| formula | space group | system | theory | remark | magnetic moment [Bohr magnetons per atom] |
|---|---|---|---|---|---|
| trigonal MgCo2O3 | P3m1, No. 156 | at 16 GPa | DFT (PBE) | - | 0.92 |
| monoclinic NiTeO4 | P21/c, No. 14 | - | r2SCAN+rVV10 | - | 0.00 |
| monoclinic LiZn2GaO4 | Pc, No. 7 | - | DFT (r2SCAN) | - | 0.00 |
| rhombohedral NaInSe2 | R-3m, No. 166 | - | HSEsol | - | 0.00 |
| rhombohedral NaHg4Sb3 | R-3m, No. 166 | - | DFT (PBE) | - | 0.00 |
| monoclinic Ta2SeS5 | P21/m, No. 11 | - | vdW-DF3-opt2 | - | 0.00 |
| tetragonal Rh2BeH2 | I4/mmm, No. 139 | - | DFT (PBEsol) | - | 0.00 |
| monoclinic La2MgSiS6 | P21/c, No. 14 | - | DFT (PBE) | - | 0.00 |
| tetragonal Cu2AuGa | P4/nmm, No. 129 | - | DFT (r2SCAN) | - | 0.00 |
| tetragonal CsRb2LiCl4 | P4/mmm, No. 123 | - | r2SCAN+rVV10 | - | 0.00 |
| rhombohedral LiSr3SbO6 | R-3c, No. 167 | - | DFT (r2SCAN) | - | 0.00 |
| cubic Gd4Ir3Pd | Im-3m, No. 229 | - | DFT (r2SCAN) | - | 3.50 |
| LiNi2Si | Fm-3m | on the lattice of LiCu2Si | DFT-LDA | - | 0.00 |
| tetragonal CdGeO3 | I-4, No. 82 | - | DFT (r2SCAN) | - | 0.00 |
| orthorhombic InOCl | Pmmn, No. 59 | - | vdW-DF-cx | - | 0.00 |
| monoclinic Lu2WO6 | C2/c, No. 15 | - | hybrid DFT (HSE06) | - | 0.00 |
| tetragonal Mg10Pd11Au2 | I4/mmm, No. 139 | - | DFT (r2SCAN) | - | 0.00 |
| monoclinic Er2RhGe2 | C2/m, No. 12 | - | DFT (PBE) | 4f moments left out | 0.00 |
| cubic Ca6HgPoO2 | Fm-3m, No. 225 | - | DFT (r2SCAN) | - | 0.00 |
| hexagonal Sr3BP3 | P63/m, No. 176 | - | DFT (r2SCAN) | - | 0.00 |
| cubic MgGaCl3 | Pm-3m, No. 221 | - | r2SCAN+rVV10 | - | 0.00 |
| orthorhombic TiSiB | Pnma, No. 62 | - | DFT (r2SCAN) | - | 0.00 |
| orthorhombic Hg2PdF4 | Immm, No. 71 | - | rev-vdW-DF2 | - | 0.00 |
| orthorhombic HfCoIrSi2 | Cmme, No. 67 | (110) surface plane, 9.5 Å film | DFT (PBEsol) | - | 0.04 |